- amorphous C74H26 at 2.630 g/cm³: r²SCAN+rVV10 (remark: a learned potential made the glass; the glass is under strong stress; this method failed its lab check; its conductivities tend to be low) diffuson thermal conductivity (Allen-Feldman) at 300 K 1.76 W m-1 K-1, D_th at 300 K 0.897 mm²/s
- amorphous Zn30Sn28In24Ga18 oxide: r²SCAN+rVV10 (remark: a learned potential made the glass; this method failed its lab check; its conductivities tend to be low) diffuson thermal conductivity (Allen-Feldman) at 300 K 0.824 W m-1 K-1, D_th at 300 K 0.316 mm²/s
- a-In12As38Te50 (at.%): r²SCAN+rVV10 (remark: a learned potential made the glass; this method failed its lab check; its conductivities tend to be low) diffuson thermal conductivity (Allen-Feldman) at 300 K 0.132 W m-1 K-1, D_th at 300 K 0.107 mm²/s
- a-Se90Sb10: r²SCAN+rVV10 (remark: a learned potential made the glass; this method failed its lab check; its conductivities tend to be low) diffuson thermal conductivity (Allen-Feldman) at 300 K 0.131 W m-1 K-1, D_th at 300 K 0.103 mm²/s
- amorphous Sb17Ge5Se58Te20: r²SCAN+rVV10 (remark: a learned potential made the glass; this method failed its lab check; its conductivities tend to be low) diffuson thermal conductivity (Allen-Feldman) at 300 K 0.146 W m-1 K-1, D_th at 300 K 0.117 mm²/s
- a-Al2O3–HfO2–SiO2 (75.4 mol% Al2O3, 12.3 mol% HfO2, 12.3 mol% SiO2): r²SCAN+rVV10 (remark: a learned potential made the glass; this method failed its lab check; its conductivities tend to be low) diffuson thermal conductivity (Allen-Feldman) at 300 K 1.35 W m-1 K-1, D_th at 300 K 0.545 mm²/s
- a-SiO2–MgO (77 mol% SiO2, 23 mol% MgO): r²SCAN+rVV10 (remark: a learned potential made the glass; this method failed its lab check; its conductivities tend to be low) diffuson thermal conductivity (Allen-Feldman) at 300 K 0.873 W m-1 K-1, D_th at 300 K 0.491 mm²/s